[r2SCAN+U] ZnMoF6 (space group P-31c, #163): unit-cell volume = 205.4 Å³, number of formula units Z = 2
[MACE-MPA-0 (machine-learned potential)] Y2TaN3O (space group Immm, #71): cell volume = 193.0 Å³, number of formula units Z = 2, volume per atom = 13.79 Å³
[r2SCAN+rVV10] NbVCTe2 (space group P3m1, #156): cell volume V = 93.20 Å³, number of formula units Z = 1, volume per atom = 18.64 Å³
[PBE] InBaF3 (space group Pm-3m, #221): unit-cell volume = 109.7 Å³, number of atoms in the cell = 5
[PBE] vacancy-ordered double perovskite cesium tin(IV) iodide: volume of the unit cell (36 atoms) = 1689 Å³, volume per atom = 46.91 Å³
[r2SCAN+rVV10] La4InSbN (space group Cmcm, #63): volume of the unit cell = 832.7 Å³, number of formula units Z = 4
[HSE12s] Zr2Zn3Ga (space group Pmm2, #25): volume of the conventional unit cell = 104.3 Å³, number of formula units Z = 1
[r2SCAN] L12 FeNi3: unit cell volume = 43.38 Å³, number of atoms in the cell = 4, volume per atom = 10.85 Å³
[r2SCAN] Be2Sn3Se3S3Cl4 (space group P2/m, #10): unit cell volume = 887.4 Å³, number of atoms in the cell = 30
[r2SCAN+rVV10] ordered MoSe0.5S1.5 (space group P63/mmc, #194): cell volume V = 449.5 Å³, number of atoms in the cell = 24
[SevenNet-0 (machine-learned potential)] W7Cu (space group C2/m, #12): unit-cell volume = 251.9 Å³, number of atoms in the cell = 16
[PBE] ordered Si0.25Ge0.75 (space group P-4m2, #115): unit cell volume (4 atoms) = 92.29 Å³, volume per atom = 23.07 Å³
[r2SCAN0] Ba2O(SO4) (space group C2/m, #12): unit cell volume = 560.3 Å³, number of formula units Z = 4, volume per atom = 17.51 Å³
[r2SCAN0] Nd4InSbS9 (space group P43212, #96): volume of the unit cell (Z = 8) = 2904 Å³
[PBEsol] NiAs-type scandium monotelluride: unit cell volume (4 atoms) = 98.20 Å³
[r2SCAN] WSO2 (space group Cmmm): unit cell volume = 438.2 Å³, number of atoms in the cell = 24
[r2SCAN] AgCuPdO2 (space group P2, #3): unit-cell volume = 255.6 Å³, number of formula units Z = 4, volume per atom = 12.78 Å³
[PBEsol+D3(BJ)] cubic CsO4Cl: conventional cell volume = 450.5 Å³, number of formula units Z = 4
[MACE-MPA-0 (machine-learned potential)] Ba3CaIr2Ag2N2 (space group Fmmm, #69): conventional cell volume (40 atoms) = 1006 Å³
[HISS] MgZr2Pd3 (space group P4/mmm, #123): unit-cell volume (Z = 1) = 107.7 Å³
[r2SCAN] Y2In3N5 (space group P21, #4): conventional cell volume = 330.2 Å³, number of atoms in the cell = 20
[optB86b-vdW] Mg5TiSn2 (space group C222): volume of the conventional unit cell (Z = 2) = 338.8 Å³
[PBE] NaIn2GaF6 (space group Fm-3m, #225): unit cell volume (40 atoms) = 629.6 Å³
[MACE-MPA-0 (machine-learned potential)] Mn2Pt3Ni3 (space group P4mm, #99): unit cell volume (8 atoms) = 108.1 Å³